Simulation summary

formula	space group	theory	result
Fr3BAsP	Cc	r²SCAN+rVV10	electric field gradient V$_{zz}$ at B -2.76 ×10²¹ V/m²; boron electric field gradient (EFG) asymmetry parameter 0.01; absolute value of the nuclear quadrupole coupling constant of boron 2.71 MHz; highest B NQR frequency 1.36 MHz; electric field gradient V$_{zz}$ at As -2.00 ×10²¹ V/m²; arsenic electric field gradient (EFG) asymmetry parameter 0.85
Sc$_{3}$Pd$_{2}$Ni	P4/mmm, No. 123	HSE06	average DOS within approximately ±0.2 eV of the Fermi level 0.489 states/eV per atom
Pr$_{2}$ReC$_{2}$	Pnma, No. 62	r2SCAN	density of states at the Fermi energy including spin-orbit interaction 0.38 per eV per atom
orthorhombic Mg$_{2}$SiO$_{4}$(100) with a cubic ErSb(100) overlayer	-	r²SCAN+rVV10	minimum distance across the interface d$_{min}$ 2.28 Å; interface dipole Δ 1.75 eV